monoclinic TlCdInI2Br4 in C2 by MACE-MPA-0 (machine-learned potential) => cell volume (18 atoms) 707.1 Å³
triclinic CdTlF6 in P-1 by BEEF-vdW => cell volume V 135.5 Å³, number of formula units Z 1